[PBEsol+SOC] cubic Fe3Se4 (triiron tetraselenide) (Fd-3m, cubic) (remark: not the ground state): net magnetic moment = 3.70 μB/formula unit
[r2SCAN+rVV10] Mg2ScTaO6 (P-1): net magnetic moment = 0.00 μB/formula unit
[r²SCAN] beta-osmium tetraphosphide (P-1, triclinic): total spin moment per formula unit = 0.00 μB
[r2SCAN+U] monoclinic Ba2La2Co4O11 (P2/m, monoclinic): net moment per formula unit = 0.00 μB
[r²SCAN] tetragonal PtAg8 (I4/mmm, tetragonal): magnetic moment = 0.00 μB per formula unit
[PBEsol] Mn2CoRh5Al8 (I4/mmm) (remark: another spin order may be lower): total magnetic moment = 3.28 μB per formula unit
[r2SCAN+U] monoclinic Sr3Ca5Mn7FeO24 (Cm, monoclinic): magnetic moment = 7.02 μB/formula unit
[r2SCAN+rVV10] trigonal Nb3Cl8 (triniobium octachloride) (P3m1, trigonal): total spin moment per formula unit = 0.00 μB
[r²SCAN] cubic HfPtZn2 (Fm-3m, cubic): total magnetic moment = 0.00 μB per formula unit
[r²SCAN] LaNiGa (Pnma): total magnetic moment per formula unit = 0.00 μB
[r²SCAN] trigonal Ti2CH2 (P-3m1, trigonal): magnetic moment = 0.00 μB per formula unit
[r2SCAN+U] tetragonal Sr2CoFeO6 (I4/mmm, tetragonal): net moment per formula unit = 7.01 μB